Computed values

| Crystal | Symmetry | Theory | Remark | Result |
|---|---|---|---|---|
| Mo$_{2}$SiGe$_{3}$ | Cm, monoclinic | PBEsol | - | volume of the unit cell 173.2 Å³; number of atoms in the cell 12; volume per atom 14.44 Å³ |
| LaPdGe | Imm2, orthorhombic | r2SCAN | - | unit cell volume 797.0 Å³; number of formula units Z 12; volume per atom 22.14 Å³ |
| PdCoSi$_{2}$ | P4mm, tetragonal | SevenNet-0 (machine-learned potential) | doubtful: it relaxed to a cell whose proportions differ from the given one's by over 8% | cell volume 154.6 Å³; number of atoms in the cell 12 |
| wurtzite magnesium monoxide | - | PBE | - | volume of the conventional unit cell (Z = 2) 48.73 Å³ |
| ZrNi$_{2}$As$_{2}$ | P$\bar{3}$m1, trigonal | PET-OMat-S (machine-learned potential) | - | unit cell volume (5 atoms) 81.64 Å³ |
| Hf2Ag2ZnF14 | C2/m | SevenNet-l3i5 (machine-learned potential) | - | conventional cell volume (38 atoms) 568.3 Å³ |
| MgHg$_{2}$ZnSe$_{4}$ | Fmm2, orthorhombic | PBEsol | - | volume of the conventional unit cell 847.7 Å³; number of formula units Z 4 |
| SrCaSc$_{2}$O$_{5}$ | P2$_{1}$/m, monoclinic | r2SCAN | - | volume of the conventional unit cell 464.4 Å³; number of atoms in the cell 36 |
| scandium orthoniobate | I4$_{1}$/a, tetragonal | r2SCAN | - | cell volume (Z = 8) 570.7 Å³ |
| Mg$_{2}$RhSnSbO$_{8}$ | C2, monoclinic | HSE06 | - | volume of the conventional unit cell 305.0 Å³; number of formula units Z 2 |
| MgZnO2 | P3m1 | PBE | - | volume of the conventional unit cell (16 atoms) 196.5 Å³ |
| MgCu2-type BaPd$_{2}$ | - | r2SCAN | - | unit cell volume 514.6 Å³; number of atoms in the cell 24 |
| Nd$_{2}$V$_{2}$O$_{4}$(SeO$_{3}$)$_{4}$·H$_{2}$O | C2/c, monoclinic | r2SCAN | - | volume of the conventional unit cell (108 atoms) 1441 Å³ |
| Cu$_{2}$B$_{2}$Te$_{3}$S | C2, monoclinic | PBEsol | - | unit cell volume 304.4 Å³; number of formula units Z 2 |
| Cs3K2ThP3 | P-1 | r2SCAN+rVV10 | - | volume of the unit cell 688.5 Å³; number of atoms in the cell 18 |
| Pd$_{2}$Hf$_{3}$Si$_{4}$ | C2/m, monoclinic | r2SCAN | - | unit-cell volume 291.5 Å³; number of formula units Z 2 |
| AgBiO2 | P21/m | r2SCAN | - | cell volume V (Z = 2) 143.4 Å³ |
| Cs$_{2}$CdSn$_{3}$Se$_{8}$ | P2$_{1}$2$_{1}$2$_{1}$, orthorhombic | LAK | - | cell volume (Z = 4) 2042 Å³ |
| TiCoGeSi | Pmn2$_{1}$, orthorhombic | PBEsol | - | cell volume (Z = 2) 106.1 Å³; volume per atom 13.26 Å³ |
| cubic perovskite barium metastannate | - | PBEsol | - | unit-cell volume 70.05 Å³; number of atoms in the cell 5 |
| Tl$_{3}$(TeO$_{3}$)F | R3m, rhombohedral | r2SCAN | - | volume of the unit cell (hexagonal axes, Z = 3) 510.5 Å³ |
| BaCu$_{2}$O$_{2}$ | I4$_{1}$/amd, tetragonal | vdW-DF3-opt2 | - | unit cell volume 329.5 Å³; number of formula units Z 4 |
| SrCa$_{3}$Zn$_{2}$ | P4mm, tetragonal | PBEsol | - | unit cell volume 182.8 Å³; number of atoms in the cell 6 |
| VAu$_{3}$ | P6$_{3}$/mmc, hexagonal | MACE-MPA-0 (machine-learned potential) | not the ground state | volume of the conventional unit cell (8 atoms) 138.3 Å³ |